At the PET-OMat-S (machine-learned potential) level, orthorhombic InAlPSb [Pmm2] (fixed InGaPSb cell) shows a lowest optical phonon at the zone centre (negative if imaginary) of 34.90 cm⁻¹.

According to DFT (r2SCAN), monoclinic Ce₂NpTaN₆ [P2₁/c] has a states at Fermi level with spin-orbit coupling of 0.67 per eV per atom.

According to DFT (r2SCAN), monoclinic NiZr₂S₄ [Cm] has a rms displacement at 298 K (Ni, a) of 0.085 Å, a rms displacement at 298 K (Ni, b) of 0.083 Å, a rms displacement at 298 K (Ni, c) of 0.091 Å, a rms displacement at 298 K (Zr, a) of 0.084 Å, a rms displacement at 298 K (Zr, b) of 0.072 Å and a rms displacement at 298 K (Zr, c) of 0.073 Å.

According to optPBE-vdW, neutral Zr on the Pt site (Zr(Pt)) (next to 4 Al and 8 Pt) in tetragonal ZrPt₆Al [P4/mmm] (supercell of 32 atoms) has a density of states within about 0.4 eV of the Fermi level of 0.352 states/eV per atom.

According to DFT (r2SCAN), Au2GaSn8 [C2/m] has a calculated band gap with spin-orbit coupling of 0.00 eV.

According to DFT (r2SCAN), tetragonal Y₃Ir₂Ag [P4/mmm] has a formation energy of -0.72 eV/atom.

According to DFT (r2SCAN), monoclinic Ti₂SnS₄ [C2/m] has an elastic constant (C46) of -13.2 GPa.

According to DFT (r2SCAN), tetragonal CaScAl [I4/mmm] has a shear modulus of 24 GPa and a Young's modulus of 59 GPa.

At the hybrid DFT (HSE06) level, trigonal Nb₃SeBr₄Cl₃ [P3m1] shows a calculated band gap of 1.65 eV.

At the rVV10 level, monoclinic ScBiSb₂Se₂Te₄ [Pm] (biaxially strained by +1% in the (010) plane) shows a lowest optical phonon at the zone centre (negative if imaginary) of 37.13 cm⁻¹.

According to DFT (r2SCAN), SrZrGe2O7 [C2] has a largest shear thickness coupling k2 of 8.5 %, a largest clamped film e31f of 1.07 C/m² and a largest harvesting figure of 7.8 GPa.

According to DFT (r2SCAN), Cr7Ge [P21/m] has a largest atomic moment of 2.84 μB, a magnetisation of 0.00 T and a size of the spin polarisation at Fermi level of 0.00 %.